Calculated properties

When AuAsSe in Cm is calculated with r2SCAN+rVV10, the Au-5d N(E_F) per eV per Au atom is 0.065, the As-4s N(E_F) per eV per As atom is 0.015, the As-4p N(E_F) per eV per As atom is 0.23 and the Se-4p N(E_F) per eV per Se atom is 0.13.
We ran DFT-r2SCAN on Al₄Sc₄Y₅ in C2/m and found that its 4d orbital population per Y atom (occupied states) is 2.0, its centroid of the occupied Y 4d PDOS (E_F = 0) is -1.31 eV, its 3d orbital population per Sc atom (occupied states) is 1.8, its centroid of the occupied Sc 3d PDOS (E_F = 0) is -1.06 eV, its 3p orbital population per Al atom (occupied states) is 2.7 and its centroid of the occupied Al 3p PDOS (E_F = 0) is -1.60 eV.
We ran DFT-HSE06 on B4P3Sb in P3m1 (+1% uniaxial strain along [1-100], other dimensions held) and found that its computed VBM–CBM gap is 0.6 eV.
We ran DFT-HSE06 on Sr(NO3)2 in Pa-3 and found that its computed VBM–CBM gap is 6.0 eV.
When Ga-site Be (BeGa) in GaSb-I is calculated with DFT-HSE06 (remark: shallow levels aren't counted), the most favorable charge state for all E_F from VBM to CBM is -1 e.
When I₆MgPb₂ in C2/m (ε_[010] = +1.5%, uniaxial) is calculated with PET-MAD-S 1.6+D3(BJ) (machine-learned potential), the lowest zone-center optical phonon frequency (negative if imaginary) is 18.64 cm-1.
When 1:2 ordered perovskite Ba₃CaO₉Ta₂ is calculated with DFT-r2SCAN, the Ta quadrupolar coupling constant C_Q (absolute value) is 364 MHz and the position of the highest-frequency peak in the tantalum NQR spectrum is 78.0 MHz.
We ran DFT-r2SCAN on RhSnTcTi in F4̄3m and found that its abs. cross section per particle volume (small sphere in water, 400–700 nm) is 6.5 μm²/μm³ and its abs. cross section per particle volume (small sphere in water, 700–1350 nm) is 1.3 μm²/μm³.
When MgO₁₆Ti₈ in P1 is calculated with r2SCAN+U, the stiffness matrix element C45 is 5.1 GPa, the stiffness matrix element C46 is -30.1 GPa and the stiffness matrix element C56 is 3.0 GPa.
When MnSc2Se4 in C2/m is calculated with DFT-r2SCAN, the m_e* (DOS) is 1.6 m_e, the effective density of states in the conduction band at 300 K is 5.3e+19 cm⁻³, the separation between the lowest conduction band and the next one of the same spin is 0.24 eV, the effective mass of holes is 0.57 m_e, the density of states effective mass of holes is 0.65 m_e and the 300 K effective density of valence-band states N_V is 1.3e+19 cm⁻³.
When EuI₄Sn in P2/m is calculated with DFT-r2SCAN, the mass density is 4.79 g/cm3, the E_hull (compound itself excluded from the hull) is -1 meV/atom and the atomization energy per atom is 2.94 eV per atom.
When C₅Ta₂Ti₄ (131) in C2/m is calculated with DFT-r2SCAN, the work function φ is 3.9 eV.
We ran Boltzmann equation in r2SCAN+rVV10 on Ag₃AuGa₄Te₈ in P222₁ and found that its κ_ph anisotropy ratio (max/min, 300 K, r2SCAN-BTE) is 1.05, its minimum over directions of the lattice thermal conductivity κ_l at 300 K from r2SCAN Boltzmann transport is 0.54 W/(m K), its r2SCAN Boltzmann-equation mean phonon linewidth relative to frequency at 300 K is 5.33 % and its average lattice thermal conductivity at 300 K (r2SCAN+rVV10) is 0.56 W/(m K).
When BiCK₂O₇P in P2₁/m is calculated with DFT-r2SCAN, the electron effective mass m_e* along the b direction is 0.87 m_e, the effective mass of electrons normal to the (100) plane is 1.4 m_e and the electron effective mass along c is 28 m_e.
We ran r2SCAN+rVV10 on CoFeRuSi in F4̄3m and found that its volume per atom is 12 A^3/atom.
We ran DFT-r2SCAN on C₆N₆NiPt in Fm3̄m and found that its formation energy relative to the convex hull is 349 meV/atom, its atomization energy per atom is 5.73 eV per atom, its mass density is 2.42 g/cm3 and its SOC-corrected formation energy is 0.320 eV per atom.
We ran DFT-r2SCAN on La2Mn2Ni15 in R-3m and found that its enthalpy of formation is -0.2 eV per atom.
We ran DFT-r2SCAN on B₄Eu₃H₁₂O₃ in Cmc2₁ and found that its VBM offset between the two spin channels is 4.17 eV and its fully spin-polarised energy range at the bottom of the conduction band is 0.40 eV.
When AlGaMgTe₄ in I4̄ is calculated with r2SCAN + spin-orbit coupling, the Seebeck coefficient α at 900 K without doping is -300 μV/K.
When Al4GeO8 in P-4m2 is calculated with Slack's formula on r2SCAN's elastic constants, the κ_L (Slack, 300 K) is 30.4 W/(m K).
We ran r2SCAN + spin-orbit coupling on n-type conduction in CuPS₃ in P4₂/mnm (remark: The undoped crystal's own electrons and holes change the coefficient by 10 μV/K or more up to 10¹⁸ per cm³ at 900 K, and the second set's often at heavier doping and lower temperature too. Those values hang on the gap, and on giving electrons and holes the same relaxation time. r2SCAN usually makes a gap too narrow) and found that its absolute Seebeck coefficient S(T = 300 K) at doping level N = 1e+18 cm⁻³ is -673 μV/K, its absolute Seebeck coefficient S(T = 300 K) at doping level N = 1e+19 cm⁻³ is -475 μV/K, its absolute Seebeck coefficient S(T = 300 K) at doping level N = 1e+20 cm⁻³ is -280 μV/K and its absolute Seebeck coefficient S(T = 300 K) at doping level N = 1e+21 cm⁻³ is -101 μV/K.
When VNbSiGe in Pmm2 is calculated with PET-MAD-S 1.6 (machine-learned potential), the lowest zone-center optical phonon frequency (negative if imaginary) is 147.6 cm-1.
We ran DFT-HSE06 on Ba₃Mn₂O₉Ta in C2/m and found that its magnitude of the largest Mn magnetic moment within atomic spheres is 3.11 Bohr magnetons and its magnitude of the largest O magnetic moment within atomic spheres is 0.18 Bohr magnetons.
When Ge₂O₇ScY in C2 is calculated with DFT-r2SCAN, the refractive index n for polarisation along θ = 15° from z, φ = 180° from x is 1.839, the refractive index n_b (E ∥ b) is 1.862 and the refractive index n for polarisation along θ = 75° from z, φ = 0° from x is 1.885.